Computed values

We ran r²SCAN on AlSbO4 in Cmmm and found that its constant-volume heat capacity (Cv, 50 K) is 6.0 J/(mol K), its constant-volume heat capacity (Cv, 100 K) is 27.6 J/(mol K), its constant-volume heat capacity (Cv, 200 K) is 72.6 J/(mol K), its constant-volume heat capacity (Cv, 298 K) is 101.4 J/(mol K), its constant-volume heat capacity (Cv, 600 K) is 133.8 J/(mol K) and its constant-volume heat capacity (Cv, 1000 K) is 143.4 J/(mol K).
We ran r²SCAN on ZnPtIrO6 (zinc platinum iridium oxide) in #163 and found that its constant-volume heat capacity (Cv, 50 K) is 27.9 J/(mol K), its constant-volume heat capacity (Cv, 100 K) is 67.5 J/(mol K), its constant-volume heat capacity (Cv, 200 K) is 128.7 J/(mol K), its constant-volume heat capacity (Cv, 298 K) is 166.5 J/(mol K), its constant-volume heat capacity (Cv, 600 K) is 206.1 J/(mol K) and its constant-volume heat capacity (Cv, 1000 K) is 217.8 J/(mol K).